MgRh₅Zn₆ [Immm, orthorhombic] by r2SCAN -> hull distance 0.0 meV atom⁻¹, crystal binding energy relative to isolated atoms 3.62 eV/atom, DOS at EF 0.28 per eV per atom, unrenormalised electronic heat capacity coefficient 8.0 mJ/(mol K²), density ρ 9.45 g/cm^3
Ni₂ZnAl [Fm3̄m, cubic] by r2SCAN -> hull distance 7 meV atom⁻¹, crystal binding energy relative to isolated atoms 4.05 eV/atom, DOS at EF 0.50 per eV per atom, unrenormalised electronic heat capacity coefficient 4.68 mJ/(mol K²), density ρ 7.47 g/cm^3
Zr₄CuAg [P4/mmm, tetragonal] by r2SCAN -> hull distance 0.0 meV atom⁻¹, crystal binding energy relative to isolated atoms 5.03 eV/atom, DOS at EF 0.55 per eV per atom, unrenormalised electronic heat capacity coefficient 7.80 mJ/(mol K²), density ρ 7.31 g/cm^3
Sr₃Rh₃Ga₈ [Immm, orthorhombic] by r2SCAN -> hull distance 114 meV atom⁻¹, crystal binding energy relative to isolated atoms 3.74 eV/atom, DOS at EF 0.52 per eV per atom, unrenormalised electronic heat capacity coefficient 17.2 mJ/(mol K²), density ρ 6.74 g/cm^3
La₂UZrN₄ [P2/m, monoclinic] by r2SCAN -> hull distance 0.0 meV atom⁻¹, crystal binding energy relative to isolated atoms 6.47 eV/atom, DOS at EF 0.33 per eV per atom, unrenormalised electronic heat capacity coefficient 6.24 mJ/(mol K²), density ρ 8.97 g/cm^3, formation energy per atom including spin-orbit coupling -1.715 eV/atom
DyCo₃Ga₂ [P6/mmm, hexagonal] by r2SCAN -> hull distance 59 meV atom⁻¹, DOS at EF 0.56 per eV per atom, unrenormalised electronic heat capacity coefficient 7.86 mJ/(mol K²), density ρ 9.01 g/cm^3, net magnetic moment excluding 4f moments 0.00 μB per formula unit
ScNi6Ga6 [Immm] by r2SCAN -> hull distance 6 meV atom⁻¹, crystal binding energy relative to isolated atoms 4.24 eV/atom, DOS at EF 0.54 per eV per atom, unrenormalised electronic heat capacity coefficient 16.6 mJ/(mol K²), density ρ 7.99 g/cm^3
Ba₃Mg₈Ag₃ [Immm, orthorhombic] by r2SCAN -> hull distance 82 meV atom⁻¹, crystal binding energy relative to isolated atoms 2.12 eV/atom, DOS at EF 0.53 per eV per atom, unrenormalised electronic heat capacity coefficient 17.5 mJ/(mol K²), density ρ 3.76 g/cm^3